Calculated properties

* MnRbHP3O10 [No. 5]: r2SCAN+U electron effective mass along c 0.71 m₀, b-axis electron effective mass 0.80 m₀
* Nb3TiB4 [No. 25], S_B center (site 4 of 4), on 1 of 16 sublattice sites: r2SCAN+SOC (remark: doubtful: it includes the strain energy of another functional's geometry) substitution energy E_sub 0.6 eV
* Al2Ga2InSb5 [No. 5]: HSEsol volume per atom 29 Å^3/atom
* NiNbY [No. 59]: r2SCAN meta-GGA bare intraband plasma frequency ħω_p 3.19 eV, unscreened plasma energy (minimum over polarisation directions) 1.69 eV, lowest bulk plasmon energy 14.15 eV, localised surface plasmon Q factor (−ε_1/ε_2) for 633 nm light 0.23, solar-weighted absorptance of an optically thick sample 38 %, T_vis of a 10 nm film 22 %
* CoBaSb2 [No. 63]: r2SCAN+rVV10 ΔH_f -0.6 eV atom⁻¹
* Bi9La2Sr [No. 123]: r2SCAN+rVV10 Bader partial charge averaged over Sr sites 1.35 e, Bader partial charge averaged over La sites 1.44 e, Bader partial charge averaged over Bi sites -0.47 e
* divanadium pentoxide [No. 62], Li_i center, equilibrated with the crystal's decomposition phases: r2SCAN+rVV10 with HSE06 band edges (remark: further charges may be stable) formation energy with the Fermi level at midgap -0.65 eV
* MnCa2GeO6 [No. 14]: r2SCAN+U stiffness matrix element C11 334 GPa, stiffness matrix element C12 121 GPa, stiffness matrix element C13 137 GPa, stiffness matrix element C22 324 GPa, stiffness matrix element C23 119 GPa, stiffness matrix element C33 337 GPa